Simulation summary

With r2SCAN+D3(BJ), we obtain for Sr₂CaGa₂P₄ (No. 1) (remark: doubtful: it includes the strain energy of another functional's geometry) an energy of mixing from Sr3Ga2P4 and Ca3Ga2P4 in the C2/c structure of 1.332 meV/atom.